Calculated properties

Cs8O (I4/m)
functional: r²SCAN
transparency bandwidth above the lowest plasmon energy: 9.69 eV
hyperbolic bandwidth: 0.00 eV
C*_ab: 49
L* value: 58
a* (CIE 1976 L*a*b*): 9
b*: 49

Sc3Pt2Si4 (C2/m)
functional: r²SCAN
C46: -15.2 GPa

orthorhombic RuP2(010) on a monoclinic ScAl3N4(010) [wurtzite (11-20)] substrate
functional: r2SCAN+rVV10
ideal work of separation: 1.72 J m⁻²
shortest interfacial contact distance: 1.71 Å
interface dipole Δ: 2.06 eV

langasite-type Ca3Ga3TaSi2O14
functional: r²SCAN
hull distance: 4 meV per atom
cohesive energy E_c: 6.03 eV atom⁻¹
ρ_calc: 4.63 g/cm3
formation energy with SOC: -2.907 eV atom⁻¹
lab value: density 4.63 g/cm³ (langasite type, single crystal, 298 K)